DFT results

rhombohedral Sc4CoPd2Ag [R-3m] was studied in r2SCAN meta-GGA, where its magnetic moment per atom equals 0.00 μB/atom. Within r2SCAN meta-GGA, tetragonal Zr2TiPd4Sb4 [I-42m] is found to have a u_rms of Zr along c at 298 K of 0.071 angstrom, a root-mean-square displacement of zirconium perpendicular to the c axis at 298 K of 0.071 angstrom, a u_rms of Ti along c at 298 K of 0.076 angstrom, a root-mean-square displacement of titanium perpendicular to the c axis at 298 K of 0.077 angstrom, a u_rms of Pd along c at 298 K of 0.079 angstrom and a root-mean-square displacement of palladium perpendicular to the c axis at 298 K of 0.078 angstrom. Within r²SCAN with HSE06 band edges, vanadium replacing Ga in cubic GaAl3P4 [P-43m] is found to have a ZPL position for electron capture by a center of charge +1 of 1.98 eV, a lattice reorganization energy λ (e⁻ capture, initial q = +1) of 0.18 eV, a mean phonon energy ħω for electron capture at q = +1 of 46 meV, a S (Huang–Rhys, lower bound) for e⁻ capture at q = +1 of 3.8, a classical nonradiative multiphonon (NMP) barrier for electron capture in charge state +1 of 4.55 eV and an emission maximum assuming radiative electron capture by a center of charge +1 of 1.80 eV. Within HSE06 hybrid DFT, a monoclinic K2OsBr6(110) slab [C2/m] (film thickness 11.7 Å) is found to have a calculated band gap Eg of 1.40 eV.